Simulation summary

Within MACE-MPA-0+D3(BJ) (machine-learned potential), zinc-blende gallium phosphide is found to have a cell volume of 161.7 Å³, a number of formula units Z of 4 and a volume per atom of 20.22 Å³.

Within GGA-PBEsol, Sr4Mn3ReSi4 in I-42m is found to have a cell volume of 556.5 Å³ and a number of formula units Z of 2.